Computed values

## Au4GaSn3Sb (space group R3m)
r2SCAN+rVV10 results
calculated VBM–CBM gap: 0.00 eV

## Zn2PCl (space group I-42d)
r2SCAN+rVV10 results
mean refractive index change per unit pressure: 9.13 10⁻³ per GPa
max. stress optical coefficient (SOC): 52.4 per TPa
max. AOFM for longitudinal acoustic waves: 8.76 10⁻¹⁵ s³/kg
Brillouin figure (n⁷p²/ρv)_max: 324.6 10⁻⁹ m² s/kg

## NaTaN2 (space group R-3m)
an independent-particle absorption spectrum (r2SCAN+rVV10, shifted to HSE06's gap) results
birefringence Δn at 589 nm: 0.761
RI at 589 nm: 2.97
calculated optical absorption edge minus bandgap: 0.69 eV

## Pb2ZrSnO6 (space group P4/mmm)
DFT (r2SCAN) results
remark: doubtful: it includes the strain energy of another functional's geometry
formation enthalpy: -2.19 eV per atom

## tetragonal Rb2KScF6
DFT (r2SCAN) results
D_calc: 3.38 g/cc
formation energy ΔEcp relative to the most competing phases: -14 meV per atom
E_coh: 4.73 eV per atom

## GaTeBr3Cl4 (space group P3)
r2SCAN+D4 results
ν_NQR(⁷⁹Br): 242.6 MHz

## Fe2VS4 (space group P-1)
DFT (r2SCAN) results
net magnetization: 0.00 Bohr magnetons per atom

## Cs2NiI6 (space group P63mc)
r2SCAN+rVV10 results
formation enthalpy: -0.86 eV per atom

## K3TaTe2Se2 (space group Fmm2)
r2SCAN+rVV10 results
mp* (large electron polaron): 1.950 mₑ
electron Fröhlich coupling constant α: 2.77
large-polaron binding energy Ep (electrons): 47.0 meV
hole Fröhlich coupling constant α: 2.42
hole Fröhlich polaron binding energy E_pol: 40.7 meV
average energy of the polar LO modes: 16 meV

## CoF (cobalt(I) fluoride) (space group Fm-3m)
r2SCAN+U results
net magnetization: 0.00 Bohr magnetons per atom

## MgCdI4 (space group C2/m), sheet, 1 layer
PBE+D3(BJ) results
cleaving energy: 0.22 J m⁻²

## Ba4AlSi3 (space group Amm2)
DFT (r2SCAN) results
D_calc: 4.12 g/cc
E_coh: 3.68 eV per atom
D(EF): 0.514 per eV per atom

## ordered Mg0.5Hg0.5Se (space group P-4m2), lattice parameters set to MgCdSe2 values
DFT (PBEsol) results
Voigt–Reuss–Hill shear modulus: 13.91 GPa
Hill Young's modulus EH: 38.31 GPa
C11: 77.71 GPa
C12: 34.90 GPa
C13: 46.32 GPa

## Ni2Cu3(001) surface (space group C2/m), 12.1 Å thin film
DFT (r2SCAN) results
remark: doubtful
DOS within ~0.2 eV of EF: 0.847 states/eV per atom

## TiICl2 (space group C2/m)
r2SCAN+rVV10 results
formation enthalpy: -1.64 eV per atom

## YPt3P (space group P4mm)
DFT (PBEsol) results
bulk resistivity at room temperature: 31.1 μΩ cm

## Ba2IrH5 (space group P4/nmm)
DFT (r2SCAN) results
D_calc: 5.98 g/cc
formation energy ΔEcp relative to the most competing phases: 1 meV per atom
E_coh: 3.53 eV per atom

## LiSc(CN2)2 (space group C2/m)
hybrid DFT (HSE06) results
net magnetization: 0.00 Bohr magnetons per atom

## Ca2C (space group P4/mmm)
isotropic Eliashberg theory in r2SCAN results
r2SCAN-based critical temperature within the isotropic Migdal–Eliashberg formalism: 0.0 K

## CsNaS (space group P4/nmm)
DFT (PBEsol) results
me*: 0.27 mₑ

## PbBi2Nb2O9 (space group I4/mmm)
DFT (r2SCAN) results
electron density-of-states effective mass: 1.64 mₑ
m*e along the lightest axis: 0.32 mₑ
energy of the next band above the CBM at the same k-point, relative to the CBM: 0.00 eV
hole DOS mass: 2.49 mₑ
lowest hole effective mass in any crystal direction: 0.58 mₑ
energy separation between the highest and second-highest valence bands at the VBM k-point: 0.74 eV

## TbCuAs2(102) surface (space group P4/nmm)
learned potential, on a structure that it relaxed and DFT didn't results
adsorption energy of atomic hydrogen with the structure optimized and evaluated by a machine-learning potential: -0.28 eV
E_ads(CH3) from MLIP relaxation: 0.30 eV
difference in adsorption energies (H minus CH3) from geometry optimisation with a machine-learned force field: -0.58 eV

## EuHfSbO6 (space group P312)
DFT (r2SCAN) results
remark: the magnetic order is undecided
largest local moment: 5.98 μ_B
saturation magnetisation μ_0M_s: 0.57 T
E(lowest non-FM order) − E(FM): 0.0 meV per magnetic atom

## Zr3Ge3N8 (space group C2), under biaxial strain of -1% in the (100) plane
DFT (LDA) results
calculated Eg^dir: 1.514 eV